DFT results

Calculations on Zn2Sn3Ta2O13 in P-1 with DFT-r2SCAN yield a cell volume (Z = 2) of 471.6 Å³ and a volume per atom of 11.79 Å³.

Calculations on LiSb2Te2 in Cm with r2SCAN+rVV10 yield a conventional cell volume of 592.8 Å³ and a number of formula units Z of 4.

With DFT-r2SCAN, we obtain for Mo2 Ni3 Si1 in Amm2 a volume of the unit cell (24 atoms) of 289.0 Å³ and a volume per atom of 12.04 Å³.

Calculations on Ga6 In2 N1 in Fm-3m with TM yield a volume of the unit cell of 658.5 Å³, a number of atoms in the cell of 36 and a volume per atom of 18.29 Å³.

Calculations on Ba1 Mg2 P2 in P-3m1 with MACE-MPA-0 (machine-learned potential) yield a unit-cell volume of 124.8 Å³ and a number of atoms in the cell of 5.

Calculations on Bi1 La2 Mg1 in Fm-3m with DFT-r2SCAN yield a unit cell volume of 510.1 Å³ and a number of atoms in the cell of 16.

Calculations on Ga4 Re1 in P4/mmm with DFT-r2SCAN yield a cell volume V of 92.00 Å³, a number of formula units Z of 1 and a volume per atom of 18.40 Å³.

With vdW-DF2, we obtain for C1 Co1 Mn2 Zn1 in P4/mmm a cell volume of 59.44 Å³ and a number of atoms in the cell of 5.

With DFT-PBE, we obtain for Cs5 Gd1 O4 in I-4 a unit cell volume (Z = 2) of 722.4 Å³ and a volume per atom of 36.12 Å³.

With r2SCAN+D3(BJ), we obtain for Pt1 Sn1 Te8 Zr2 in P3m1 a volume of the conventional unit cell (12 atoms) of 357.4 Å³.

Calculations on Cu2 Ni1 Sn1 in Cmcm with DFT-PBEsol yield a cell volume V (16 atoms) of 215.4 Å³.

Calculations on Ca1 In2 Si2 in P-3m1 with DFT-r2SCAN yield a unit cell volume of 122.1 Å³ and a number of atoms in the cell of 5.

Calculations on SrCuP in P63/mmc with DFT-PBE yield a cell volume V of 126.1 Å³ and a number of formula units Z of 2.

Calculations on Au5 Pt3 in R-3m with PET-OMAD-S (machine-learned potential) yield a conventional cell volume (hexagonal axes) of 386.9 Å³ and a number of atoms in the cell of 24.

Calculations on Ag1 Cl6 Pt1 Rb1 in P312 with r2SCAN+rVV10 yield a volume of the unit cell of 265.9 Å³ and a number of atoms in the cell of 9.

With vdW-DF3-opt2, we obtain for PdSe (palladium(II) selenide) in Fm-3m a conventional cell volume of 145.4 Å³ and a number of formula units Z of 4.

Calculations on LaCoNiAs2 in I-4m2 with optB86b-vdW yield a cell volume V (10 atoms) of 171.3 Å³ and a volume per atom of 17.13 Å³.

With DFT-PBEsol, we obtain for Cu4 In1 Pb5 Ti6 in Amm2 a volume of the conventional unit cell of 578.5 Å³, a number of atoms in the cell of 32 and a volume per atom of 18.08 Å³.

With DFT-PBE, we obtain for Na2H(OH) in Pmn21 a unit-cell volume of 145.7 Å³ and a number of atoms in the cell of 10.

With DFT (LDA), we obtain for zinc-blende InAs in F-43m a unit-cell volume of 218.2 Å³, a number of atoms in the cell of 8 and a volume per atom of 27.28 Å³.

With DFT-PBEsol, we obtain for Al5 As1 Ga2 P6 in R3m a unit-cell volume (hexagonal axes) of 869.6 Å³ and a number of atoms in the cell of 42.

Calculations on K2 O5 Si1 Ti1 in P1 with DFT-r2SCAN yield a volume of the unit cell of 311.6 Å³ and a number of formula units Z of 2.

Calculations on S5 Se3 Sn2 Zr2 in P3m1 with rev-vdW-DF2 yield a unit cell volume of 285.5 Å³ and a number of formula units Z of 1.

Calculations on HgSi4C4 in P3m1 with DFT-r2SCAN yield a unit cell volume (9 atoms) of 106.8 Å³.

With DFT (LDA), we obtain for Ga1 Mg1 Zr2 in P4/mmm a cell volume (4 atoms) of 75.03 Å³ and a volume per atom of 18.76 Å³.

With DFT (LDA), we obtain for Pb2SnSe3 in P-3m1 a cell volume V of 162.2 Å³, a number of atoms in the cell of 6 and a volume per atom of 27.03 Å³.

With DFT-HSE06, we obtain for Al1 H1 Ra1 Si1 in P3m1 a cell volume (Z = 1) of 89.01 Å³.

With DFT-HSE06, we obtain for Al6 Cu1 Ru2 in Immm a conventional cell volume (18 atoms) of 296.6 Å³.

With PET-OMat-S (machine-learned potential), we obtain for antifluorite magnesium plumbide a volume of the unit cell (12 atoms) of 330.2 Å³.

With DFT-r2SCAN, we obtain for Cu2 K1 Rb1 Te2 in P2/m a volume of the conventional unit cell of 376.6 Å³ and a number of atoms in the cell of 12.

With DFT-PBEsol, we obtain for C1 Si1 Ta3 V2 in Fd-3m a cell volume V (112 atoms) of 1539 Å³.

Calculations on O6 Sb1 Sn1 Y1 in P312 with DFT-HSE06 yield a cell volume (9 atoms) of 117.2 Å³ and a volume per atom of 13.02 Å³.